First-principles data

| Formula | Symmetry | System | Functional | Remark | Surface ionization energy [eV] |
|---|---|---|---|---|---|
| TcSbO2F8 | P21/c | (010) surface, ending in half a plane of O2F2 over Tc, 2 F, F, 2 F, SbOF2, SbOF2, 2 F, F, 2 F, Tc, O2F2 and Tc, from the bulk band edges | r2SCAN+rVV10 | - | 9.6 |
| cadmium(II) oxide(10-11) surface | P6_3/mmc, hexagonal | 8.2-Å-thick slab | DFT-PBEsol | - | 6.0 |
| CaBaO2(102) surface | Pnma, orthorhombic | - | DFT (r2SCAN) | - | 3.3 |
| SnHgLi2Se4(010) surface | Pmn2_1, orthorhombic | - | r2SCAN+rVV10 | - | 5.9 |
| Ir4Ge5(001) surface | P-4c2, tetragonal | terminated by half a layer of IrGe2 over Ir, from the bulk band edges | hybrid DFT (HSE06) | - | 4.7 |
| iron trialuminide(111) surface | P4_2/mnm, tetragonal | terminated by half a layer of Al over Al, from the bulk band edges | hybrid DFT (HSE06) | - | 4.6 |
| SrGeSe3(001) surface | C2/m, monoclinic | 4.7-Å-thick slab | hybrid DFT (HSE06) | - | 6.1 |
| Sc7CoI12(11-20) surface | R-3, rhombohedral | terminated by I over I, I and Sc, from the bulk band edges | r2SCAN+rVV10 | - | 4.5 |
| La6FeGe2S14 | P3 | (10-10) surface, ending in half a plane of Fe over S, from the bulk band edges | DFT (r2SCAN) | - | 4.4 |
| ReBaO3(11-22) surface | P6_3/mmc, hexagonal | - | DFT (r2SCAN) | - | 3.6 |
| CdMgSi2P4(101) surface | I-4, tetragonal | terminated by half a layer of P over Mg, from the bulk band edges | DFT (r2SCAN) | - | 5.1 |
| RuLaCa2O6(10-1) surface | Pc, monoclinic | terminated by O over O, O and Ca, from the bulk band edges | DFT (r2SCAN) | - | 5.2 |
| Sn3Ca9O2(10-10) surface | P-3m1, trigonal | terminated by CaSn over 2 Ca, from the bulk band edges | DFT (r2SCAN) | - | 3.5 |
| potassium calcium bromide(010) surface | Pnma, orthorhombic | terminated by KBr over Br, from the bulk band edges | r2SCAN+rVV10 | - | 6.6 |
| antifluorite rubidium monoxide(110) surface | Fm-3m, cubic | terminated by Rb2O over Rb2O, from the bulk band edges | r2SCAN+rVV10 | - | 2.3 |
| PtCeBa2O6(100) surface | Fm-3m, cubic | terminated by O over 2 Ba, from the bulk band edges | DFT (r2SCAN) | - | 3.3 |
| KSb2Se4(001) surface | P-1, triclinic | terminated by Sb over Se, from the bulk band edges | hybrid DFT (HSE06) | - | 4.9 |
| SrHf4As6O24(10-14) surface | R-3, rhombohedral | terminated by O over Hf2O2, from the bulk band edges | hybrid DFT (HSE06) | - | 8.7 |
| FeLuO3(11-20) surface | P6_3cm, hexagonal | - | DFT (r2SCAN) | - | 5.1 |
| Ba4PtO6 | R-3c | (01-12) surface, ending in half a plane of Ba over O, from the bulk band edges | hybrid DFT (HSE06) | The ionisation energy lies outside the usual range, so it may be wrong | 2.1 |
| Ta3LaO9(100) surface | C2/m, monoclinic | terminated by half a layer of O over 2 O and Ta, from the bulk band edges | DFT (r2SCAN) | - | 7.2 |
| K2NiZr2F12·6H2O(100) surface | P2_1/c, monoclinic | terminated by F over H, from the bulk band edges | r2SCAN+U | - | 7.0 |
| RhVAs(100) surface | Pnma, orthorhombic | terminated by V over Rh, from the bulk band edges | DFT (r2SCAN) | - | 3.9 |
| Sb8Se9S3(001) surface | P-1, triclinic | terminated by 2 Se over 2 Sb and Se, from the bulk band edges | hybrid DFT (HSE06) | - | 5.5 |